Simulation summary

Formula, Symmetry, Theory, Mean interatomic distance between aluminum and its 4 nearest neighbouring atoms [Å]
ordered AlSe0.5S0.5, P2/m, HSE06+D3, 2.423